Within PBEsol, Al2Ag3Ni3 (space group Pmm2) is found to have a unit cell volume (8 atoms) of 108.5 Å³.
Within CHGNet 0.3.0 (machine-learned potential), In2FeF4 (space group I4/mmm) is found to have a unit cell volume (14 atoms) of 241.9 Å³.
Within r2SCAN, HfO2 (space group P42/nmc) is found to have a unit cell volume (Z = 2) of 66.56 Å³ and a volume per atom of 11.09 Å³.
Within r2SCAN-L, AlCuCoNb (space group F-43m) is found to have a unit cell volume of 214.3 Å³, a number of atoms in the cell of 16 and a volume per atom of 13.39 Å³.
Within PBE+D3(BJ), Ga6N5P (space group P-6m2) is found to have a unit cell volume of 201.7 Å³ and a number of formula units Z of 1.
LaLiO2 (space group R-3m) was studied in HSE06, where its unit cell volume (hexagonal axes, Z = 3) equals 212.5 Å³.
Within HSE12s, TaNb2W4Ru (space group R-3m) is found to have a unit cell volume (hexagonal axes) of 387.3 Å³ and a number of formula units Z of 3.
CuSe (space group I4/m) was studied in r2SCAN, where its unit cell volume (16 atoms) equals 331.0 Å³.
MoNi2O5 (space group P-1) was studied in r2SCAN+U, where its unit cell volume equals 173.3 Å³, its number of formula units Z equals 2 and its volume per atom equals 10.83 Å³.
Within r2SCAN, WO2F (space group P4/mmm) is found to have a unit cell volume of 57.52 Å³ and a number of formula units Z of 1.
Within r2SCAN, double perovskite LuSr2SbO6 (space group P21/c) is found to have a unit cell volume (Z = 2) of 274.6 Å³.
Within r2SCAN, GaRuMg (space group Amm2) is found to have a unit cell volume (Z = 4) of 177.3 Å³.
LaBC5 (space group C2221) was studied in r2SCAN, where its unit cell volume (28 atoms) equals 324.5 Å³.
Within PBEsol, Cu2BaO2 (space group I41/amd) is found to have a unit cell volume (20 atoms) of 322.4 Å³ and a volume per atom of 16.12 Å³.
Hf15SiO32 (space group P1) was studied in r2SCAN, where its unit cell volume equals 548.2 Å³ and its number of formula units Z equals 1.
BaCaZr2O6 (space group P4/mmm) was studied in LAK, where its unit cell volume equals 147.1 Å³, its number of formula units Z equals 1 and its volume per atom equals 14.71 Å³.
Within r2SCAN, Sb4SeSTe4 (space group Pm) is found to have a unit cell volume of 326.5 Å³ and a number of formula units Z of 1.
Within LDA, NbTaTi (space group I4mm) is found to have a unit cell volume of 100.9 Å³, a number of atoms in the cell of 6 and a volume per atom of 16.82 Å³.
cubic SrTiO3 (space group Pm-3m) was studied in PBEsol, where its unit cell volume (5 atoms) equals 58.97 Å³.
CdZn3Mg2O6 (space group Cm) was studied in MACE-MPA-0 (machine-learned potential), where its unit cell volume equals 311.9 Å³, its number of atoms in the cell equals 24 and its volume per atom equals 13.00 Å³.
Within PBE, Bi3YLu2O9 (space group P31m) is found to have a unit cell volume (15 atoms) of 217.0 Å³ and a volume per atom of 14.47 Å³.
CoTa2 (space group I4/mcm) was studied in PBEsol, where its unit cell volume equals 180.6 Å³ and its number of atoms in the cell equals 12.
Within PET-OMAD-S (machine-learned potential), Pt4In3Sn (space group I4/mmm) is found to have a unit cell volume of 282.6 Å³, a number of atoms in the cell of 16 and a volume per atom of 17.66 Å³.
CdGaInO4 (space group Imma) was studied in PET-OMat-S (machine-learned potential), where its unit cell volume equals 369.8 Å³ and its number of atoms in the cell equals 28.